Compound; Symmetry; Method; DOS at E_F [per eV per atom]
CoIrSc; No. 74; r2SCAN; 0.61
Ni₃Pt₂Zn₄; No. 12; r2SCAN; 0.47
GaIr₂Nb; No. 139; r2SCAN; 0.23
CoSn₂Zr₂; No. 12; r2SCAN; 0.39
Co₂Ni; No. 71; r2SCAN; 1.06
TaNi12Ge3; P4/mmm; r2SCAN; 0.22
Au₂Ca; No. 194; r2SCAN; 0.32
Au₂Bi₂PtSn₂; No. 12; r2SCAN; 0.35
TiVWMo; F-43m; r2SCAN; 0.81
P₄PdSr₃; No. 71; r2SCAN; 0.19
CaPd4P2; P42/mnm; r2SCAN; 0.53
Cu₃GaPd₁₂; No. 123; r2SCAN; 1.02
Pt2ZnAl; P4/mmm; r2SCAN; 0.22
BaGa₂Zn; No. 166; r2SCAN; 0.46
Ag₅Y₆; No. 71; r2SCAN; 0.72
Zr2RhSi; Amm2; r2SCAN; 0.83
AsNbZr; No. 62; r2SCAN; 0.46
TaNb2In; P4/mmm; r2SCAN; 0.51
CuF₉Mn₂; No. 12; r2SCAN+U; 0.008
AgCuGa₂Po₂Se₂; No. 5; r2SCAN+rVV10; 0.002
α-MgNa₂Pb; -; r2SCAN; 0.016
PoTb; No. 225; r2SCAN+rVV10; 0.63
InIrNb; No. 189; r2SCAN; 0.40
AuGaV₂; No. 129; r2SCAN; 0.76